First-principles data

Compound & Space group & Functional & Remark & Result \\
\hline
Zr2Ir2GaAl & Amm2 & DFT-PBEsol & doubtful: it relaxed to a cell whose proportions differ from the given one's by over 8% & unit cell volume 196.6 Å³; number of formula units Z 2 \\
Hg3AsBr3 & Pnma & r2SCAN+rVV10 & - & unit cell volume 807.8 Å³; number of atoms in the cell 28 \\
Sb2Se3 & C2/m, No. 12 & PET-OMat-S+D3(BJ) (machine-learned potential) & - & unit cell volume (10 atoms) 264.6 Å³ \\
NiH & Fm-3m, No. 225 & DFT-PBE & - & unit cell volume 51.60 Å³; number of formula units Z 4 \\
Ca2Pt2Cd & Immm, No. 71 & DFT (r2SCAN) & - & unit cell volume 222.6 Å³; number of formula units Z 2; volume per atom 22.26 Å³ \\
MgTiIrGa & F-43m, No. 216 & DFT-PBEsol & - & unit cell volume 235.6 Å³; number of formula units Z 4 \\
YBr3 & P6_3/m, No. 176 & DFT (r2SCAN) & doubtful: it relaxed to a cell whose proportions differ from the given one's by over 8% & unit cell volume (Z = 2) 273.4 Å³ \\
Rb3KTe2 & P-4m2, No. 115 & PBEsol+D3 & - & unit cell volume 284.0 Å³; number of formula units Z 1 \\